First-principles data

Crystal	Symmetry	Theory	Remark	Result
huttonite (ThSiO4)	-	r2SCAN meta-GGA	without LO-TO splitting	ω_max(Γ) 989 cm^-1
Tb7MnI12	R-3	r²SCAN+rVV10	-	theoretical density 6.05 g/cc